ThCr2Si2-type Ir2NdSi2 / DFT (r2SCAN) / imaginary dielectric function ε_2 (interband only) at 0.5 eV: 25 / imaginary dielectric function ε_2 (interband only) at 0.75 eV: 26 / imaginary dielectric function ε_2 (interband only) at 1 eV: 27 / imaginary dielectric function ε_2 (interband only) at 1.25 eV: 23 / imaginary dielectric function ε_2 (interband only) at 1.5 eV: 16 / imaginary dielectric function ε_2 (interband only) at 2 eV: 15
SrHfGe2O6 in F-43m / PBE0 / theoretical minimum vertical band gap: 4.517 eV
Mg2C in Fm-3m / DFT (r2SCAN) / main Raman peak position: 381 cm^-1 / percentage of the total Raman spectral area in the strongest line: 100 / scattering efficiency of the strongest Raman-active phonon: 130 ×10⁻⁹ per cm per sr / Raman efficiency (total): 130 ×10⁻⁹ per cm per sr / mean optical dielectric constant: 7.74
HfS2 in P21/m, at 300 K / DFT (r2SCAN) / 100 × F_cubic/F_harmonic at classical thermal displacements: 15 / four-phonon percentage of the total scattering rate of heat-carrying phonons: 6 / percent of lattice heat conduction due to interband phonon tunneling: 1
CaAsO3 in P-1, (10-1) slab, As-terminated, with O beneath, from the bulk band edges / DFT (r2SCAN) / surface electron affinity χ: 1.55 eV
BaSbO3 in I4/m, (211) slab / DFT (r2SCAN) / γ_surf: 0.45 J/m^2
Bi3Mn4O12(NO3) in P312 / r2SCAN+U+rVV10 / largest sphere-integrated spin magnetisation: 2.55 μB / energy of the most stable non-altermagnetic spin configuration with respect to the most stable altermagnetic one: -2.4 meV per magnetic atom; vs experimental value: Bi3Mn4O12(NO3) (phase not stated): ordered moment = 1.8 μB (for Mn, 3 K, field-induced antiferromagnetic order at 10 T; no long-range order in zero field, neutron powder diffraction)
glassy Te-Se-Ge-Sn (38 at.% Se, 12 at.% Ge and 11 at.% Sn, balance Te) / r2SCAN+rVV10 (remark: a learned potential made the glass; this method failed its lab check; its conductivities tend to be low) / Allen–Feldman thermal conductivity κ_AF at 300 K: 0.135 W/(m K) / thermal diffusivity coefficient at 300 K: 0.111 mm²/s
ScCuSe2 in P-421m, on the lattice of ScCuS2 / MACE-MPA-0 (machine-learned potential) / frequency of the lowest Γ-point optical mode (negative values denote imaginary frequencies): 66.21 cm^-1
BaSiF in R-3m / DFT (r2SCAN) / modulus of rigidity (G): 32.3 GPa / Young modulus: 81.3 GPa / Poisson's ratio: 0.26 / mass per unit volume: 4.43 g/cm^3 / B: 56.0 GPa / universal anisotropy index A^U: 0.45
ULaSr2S6 in P21/c / r2SCAN+rVV10 shifted to the HSE06 gap / index of refraction at 589 nm along a principal axis tilted 6° from a: 2.46 / RI at 589 nm (close to the ab-plane normal): 2.48 / refractive index at 589 nm for light polarized along b: 2.50
GaZnON in Pca21 / DFT (r2SCAN) / ν of the strongest IR band: 456 cm^-1 / maximum IR mode intensity: 692 km/mol / sum of IR intensities: 2737 km/mol / maximum polar LO phonon wavenumber: 716 cm^-1
SnMgAg2Te4 in I-42m / r2SCAN+rVV10 / energy spacing of the two uppermost valence bands: 0.00 eV
AlGa3PAs3 in P3m1, (0001) biaxial strain, ε = +1% / DFT (r2SCAN) / frequency of the lowest Γ-point optical mode (negative values denote imaginary frequencies): 53.19 cm^-1
VMg2N3 in Cmc21 / hybrid DFT (HSE06) / high-frequency dielectric constant ε_∞: 5.39 / n: 2.32 / birefringence: 0.089 / optical reflectivity at photon energies below E_g: 0.158 / electronic part of the polarisability (α_el): 10.2 Å³ per formula unit
AuAgY2O4 in P-6m2 / DFT (r2SCAN) / root-mean-square displacement of Ag along one axis at 0 K: 0.049 Å / root-mean-square displacement of Y along one axis at 0 K: 0.039 Å / root-mean-square displacement of Au along one axis at 0 K: 0.037 Å / root-mean-square displacement of O along one axis at 0 K: 0.055 Å
CuBiAg2O4 in P1 / DFT (r2SCAN) / magnetization M: 0.00 Bohr magnetons per atom
Hf2SiGeO8 in I-4m2 / DFT (LDA) / energy relative to the composition-weighted average of HfSiO4 and HfGeO4 in their I41/amd forms: 6.742 meV/atom
ZnNa2B2O5 in C2/c / DFT (r2SCAN) / mean net atomic charge of Na from Bader analysis: 0.89 e / mean net atomic charge of Zn from Bader analysis: 1.31 e / mean net atomic charge of B from Bader analysis: 2.41 e / mean net atomic charge of O from Bader analysis: -1.58 e
Ba2SrZn2 in P4/mbm / DFT (r2SCAN) / electron occupation of the 5p subshell per barium atom: 6.0 / occupied Ba 5p band center relative to the Fermi level: -14.22 eV / electron occupation of the 3d subshell per zinc atom: 10 / occupied Zn 3d band center relative to the Fermi level: -7.22 eV
LiBaBi in P63/mmc, (11-20) surface, 12.4 Å film / sX-LDA / theoretical minimum vertical band gap: 0.381 eV
BiAu3La in Cmcm / DFT (r2SCAN) / Re ε_r at 633 nm wavelength: -5.4 / imaginary permittivity ε″ at 633 nm: 18
Ga4Ni7La3 in C2/m / DFT (r2SCAN) / ħω_p (intraband, unscreened): 3.17 eV / smallest principal value of unscreened ħω_p: 2.30 eV / energy of the lowest plasmon mode: 13.65 eV / −Re(ε)/Im(ε) at a wavelength of 633 nm: 0.17 / solar absorptance of an opaque sample: 40 % / visible transmittance T_vis at a film thickness of 10 nm: 24 %
CdAg2SiSe2Te2 in Fmm2 / OFR2 (remark: doubtful: it includes the strain energy of another functional's geometry) / enthalpy of formation: -0.25 eV atom⁻¹
AlSiSb in P-3m1 / DFT (r2SCAN) / N(E) within ~0.2 eV of E_F: 0.035 states/eV per atom
URbCs2F8 in I-4m2 / r2SCAN+U / electron DOS effective mass: 31 m₀ / effective density of states in the conduction band at 300 K: 4.4e+21 cm^-3 / energy offset of the next same-spin conduction band: 0.00 eV / spin splitting between the conduction band edges: 0.71 eV / m_dh*: 16 m₀ / N_v at 300 K: 1.6e+21 cm^-3
β-Al0.25Ga1.75O3/β-Al0.25In0.25Ga1.5O3 on β-Al0.25Ga1.75O3(010) / a dielectric-dependent hybrid + spin-orbit coupling / conduction band step from β-Al0.25Ga1.75O3 to β-Al0.25In0.25Ga1.5O3: -0.254 eV / theoretical bandgap of β-Al0.25Ga1.75O3: 5.310 eV / theoretical bandgap of β-Al0.25In0.25Ga1.5O3: 5.039 eV
Sn3RuCa2 in P63/mmc / DFT (r2SCAN) / modulus of rigidity (G): 43.3 GPa / Young modulus: 109 GPa / Poisson's ratio: 0.25 / mass per unit volume: 6.38 g/cm^3 / B: 73.5 GPa / universal anisotropy index A^U: 0.49
L21 SnVFe2 / DFT (r2SCAN) / mean onsite force constant of the iron atoms: 145 N/m / mean onsite force constant of the vanadium atoms: 125 N/m / mean onsite force constant of the tin atoms: 213 N/m
Se2S in P21, free holes / HSE06 + spin-orbit coupling / maximum power factor per unit relaxation time (PF/τ) at 300 K: 6.4 ×10¹⁰ W/(m K² s) / maximum power factor per unit relaxation time (PF/τ) at 600 K: 22 ×10¹⁰ W/(m K² s) / maximum power factor per unit relaxation time (PF/τ) at 900 K: 41 ×10¹⁰ W/(m K² s)
Ga4Pu in Imma / DFT (r2SCAN) / mass per unit volume: 9.21 g/cm^3
Ti4Y2O11 in C2/c, free holes / HSE06 + spin-orbit coupling / Seebeck coefficient at 300 K and a carrier concentration of 1e+18 cm⁻³: 724 μV/K / Seebeck coefficient at 300 K and a carrier concentration of 1e+19 cm⁻³: 526 μV/K / Seebeck coefficient at 300 K and a carrier concentration of 1e+20 cm⁻³: 328 μV/K / Seebeck coefficient at 300 K and a carrier concentration of 1e+21 cm⁻³: 140 μV/K